Computed values

At the r²SCAN level, Ir4Mg (I4/m) shows an Ir–Ir nearest-neighbor distance of 2.66 Å and a nearest-neighbour bond length d(Mg–Ir) of 2.70 Å.

At the r²SCAN+rVV10 level, Ba2HfMgS5 (Cmc21) shows a nearest-neighbour bond length d(Mg–S) of 2.36 Å, a nearest-neighbour bond length d(Hf–S) of 2.45 Å and a nearest-neighbour bond length d(Ba–S) of 3.04 Å.

According to r²SCAN, NiPt3B (C2/m) has a nearest-neighbour bond length d(Ni–B) of 2.01 Å and a nearest-neighbour bond length d(Pt–B) of 2.17 Å.

At the r²SCAN+rVV10 level, CsAtF (I4/mmm) shows a nearest-neighbour bond length d(At–F) of 2.66 Å and a nearest-neighbour bond length d(Cs–F) of 2.89 Å.

According to r²SCAN+U, O'3-NaNiO2 (C2/m) has a nearest-neighbour bond length d(Ni–O) of 1.90 Å and a nearest-neighbour bond length d(Na–O) of 2.31 Å.

According to r²SCAN, BiCa3Cl3O3 (Pnma) has a nearest-neighbour bond length d(Bi–O) of 2.09 Å, a nearest-neighbour bond length d(Ca–O) of 2.25 Å and a nearest-neighbour bond length d(Ca–Cl) of 2.73 Å.

At the r²SCAN+rVV10 level, Bi4Pd3Sr2 (I4/mmm) shows a nearest-neighbour bond length d(Pd–Bi) of 2.70 Å and a nearest-neighbour bond length d(Sr–Pd) of 3.32 Å.

According to r²SCAN, Cd2MgO6Pu (R3) has a nearest-neighbour bond length d(Pu–O) of 2.07 Å, a nearest-neighbour bond length d(Mg–O) of 2.08 Å and a nearest-neighbour bond length d(Cd–O) of 2.21 Å.

According to r²SCAN, Ga2HfPd (Pnma) has a nearest-neighbour bond length d(Pd–Ga) of 2.52 Å and a nearest-neighbour bond length d(Hf–Ga) of 2.83 Å.

At the r²SCAN level, AlMgPt4Sc2 (P4/mmm) shows a nearest-neighbour bond length d(Pt–Al) of 2.75 Å, a nearest-neighbour bond length d(Sc–Pt) of 2.75 Å and a nearest-neighbour bond length d(Mg–Pt) of 2.79 Å.

At the r²SCAN level, B2MgO6Pt (R-3) shows a nearest-neighbour bond length d(B–O) of 1.37 Å, a nearest-neighbour bond length d(Pt–O) of 2.02 Å and a nearest-neighbour bond length d(Mg–O) of 2.10 Å.

According to r²SCAN+rVV10, BrCa2Cl3 (R-3m) has a nearest-neighbour bond length d(Ca–Cl) of 2.74 Å and a nearest-neighbour bond length d(Ca–Br) of 2.88 Å.

At the r²SCAN level, Ti2Ta4C3S3 (C2/c) shows a nearest-neighbour bond length d(Ti–C) of 2.16 Å, a nearest-neighbour bond length d(Ta–C) of 2.17 Å and a nearest-neighbour bond length d(Ti–S) of 2.56 Å.

According to r²SCAN+U, Ca3Mn7O24Sr5Ti (Cm) has a nearest-neighbour bond length d(Mn–O) of 1.85 Å, a nearest-neighbour bond length d(Ti–O) of 1.90 Å, a nearest-neighbour bond length d(Ca–O) of 2.39 Å and a nearest-neighbour bond length d(Sr–O) of 2.48 Å.

At the r²SCAN level, K2TiSi3O9·H2O (P212121) shows a nearest-neighbour bond length d(H–O) of 0.98 Å, a nearest-neighbour bond length d(Si–O) of 1.60 Å, a nearest-neighbour bond length d(Ti–O) of 1.92 Å and a nearest-neighbour bond length d(K–O) of 2.64 Å.

According to r²SCAN, CrMo14Nb (P4/mmm) has a nearest-neighbour bond length d(Mo–Cr) of 2.70 Å, a Mo–Mo nearest-neighbor distance of 2.70 Å and a nearest-neighbour bond length d(Nb–Mo) of 2.74 Å.

According to r²SCAN+rVV10, CsNa2PS4 (I-42m) has a nearest-neighbour bond length d(P–S) of 2.05 Å, a nearest-neighbour bond length d(Na–S) of 2.80 Å and a nearest-neighbour bond length d(Cs–S) of 3.49 Å.

At the r²SCAN+rVV10 level, Br2Cl4In2Zr (C2/m) shows a nearest-neighbour bond length d(Zr–Cl) of 2.46 Å, a nearest-neighbour bond length d(Zr–Br) of 2.64 Å and a nearest-neighbour bond length d(In–Cl) of 3.27 Å.

According to r²SCAN, BiFO2Zn (P4mm) has a nearest-neighbour bond length d(Zn–F) of 1.94 Å, a nearest-neighbour bond length d(Zn–O) of 2.04 Å and a nearest-neighbour bond length d(Bi–O) of 2.23 Å.

According to r²SCAN, CuF4Zn (Cmmm) has a nearest-neighbour bond length d(Cu–F) of 1.89 Å and a nearest-neighbour bond length d(Zn–F) of 1.96 Å.

At the r²SCAN+rVV10 level, CeP (Fm-3m) shows a nearest-neighbour bond length d(Ce–P) of 2.95 Å.

According to r²SCAN, C3Hf2Si3V4 (C2/c) has a nearest-neighbour bond length d(V–C) of 2.00 Å, a nearest-neighbour bond length d(Hf–C) of 2.26 Å and a nearest-neighbour bond length d(V–Si) of 2.58 Å.

According to r²SCAN, AgGa2 (P-3m1) has a Ga–Ga nearest-neighbor distance of 2.75 Å and a nearest-neighbour bond length d(Ag–Ga) of 2.76 Å.

At the r²SCAN level, Mo3Mn (Pm-3n) shows a Mo–Mo nearest-neighbor distance of 2.47 Å and a nearest-neighbour bond length d(Mo–Mn) of 2.76 Å.